Computed values

formula  symmetry  case  method  remark  result
NaLi2LaP2  No. 164  -  PET-OMat-S+D3(BJ) (machine-learned potential)  -  bulk modulus 58 GPa
Ni7GaP2  I4/mmm  -  r²SCAN  -  calculated band gap 0.00 eV
YScAu4  P4/mmm  -  r²SCAN  -  phonon energy below which half of the resistivity at 77 K lies 8.7 meV
CaCuSb  No. 194  point defect Cu_i, growth conditions giving the lowest defect formation energy  r2SCAN with HSE06 band edges  -  formation energy with Fermi level at valence band top (charge +1) 1.46 eV; formation energy with Fermi level at valence band top (charge 0) 1.74 eV
Sr3Sb2Te2S4  R-3m  -  r2SCAN+rVV10 and r2SCAN  -  mean longitudinal polar phonon 21 meV
Cd4Pd2GaAl  P-6m2  -1.2% biaxial strain in the (0001) plane  SevenNet-l3i5 (machine-learned potential)  -  volume 18.8 Å³ per atom
TiNi3Zn2(10-10) surface  No. 164  3.5 Å thick film  GGA-PBEsol  -  work function 3.79 eV
MoTlCl6  No. 225  -  PBEsol+DMFT  -  largest lasting moment of a d shell in the paramagnet 0.921 μB; largest instantaneous moment of a d shell 1.780 μB
VRu2  Immm  -  GGA-PBEsol  -  density of states within about 0.2 eV of the Fermi level 1.377 states/eV per atom; mean Fermi velocity 3.303 10⁵ m/s
Cu2SiS3  No. 44  conduction-band electrons  r2SCAN + SOC  The undoped crystal's own electrons and holes change the coefficient by 10 μV/K or more up to 10¹⁹ per cm³ at 600 K and up to 10²⁰ at 900 K, and the second set's often at heavier doping and lower temperature too. Those values hang on the gap, and on giving electrons and holes the same relaxation time. r2SCAN usually makes a gap too narrow. HSE06 gives these bands a gap of 1.14 eV  Seebeck coefficient at 600 K (doping 1e+18 per cm³) -236 μV/K; Seebeck coefficient at 600 K (doping 1e+19 per cm³) -362 μV/K; Seebeck coefficient at 600 K (doping 1e+20 per cm³) -207 μV/K; Seebeck coefficient at 600 K (doping 1e+21 per cm³) -79 μV/K
Cs5PtO2Se  No. 123  -  r2SCAN+rVV10 shifted to the HSE06 gap  -  calculated onset above band gap 1.11 eV; onset of direct absorption at 10 per μm 2.63 eV; direct absorption at 589 nm 0.023 per μm; efficiency of an ideal solar cell 0.5 μm thick by direct absorption 5.2 %
Sr4LaO(BO3)3  No. 8  -  r²SCAN  -  volume 14.6 Å³ per atom
Ca3La5Se8  No. 166  -  r2SCAN+rVV10  -  field gradient Vzz (Ca) -0.13 ×10²¹ V/m²; field gradient's asymmetry (Ca) 0.72; quadrupole coupling size (Ca) 0.129 MHz; highest NQR line (Ca) 0.026 MHz
Sr3Pt4Sn4  No. 217  -  r²SCAN  -  permittivity at 633 nm (ε1) -7.2; permittivity at 633 nm (ε2) 13
ScWN3  No. 161  -  r²SCAN  -  non-polar reference's energy above the crystal 128 meV/atom
CdZn4S2Te3  No. 160  ε_biax = +1.6% in the (10-10) plane  GGA-PBEsol  -  lowest optical phonon at the zone centre (negative if imaginary) 28.19 cm⁻¹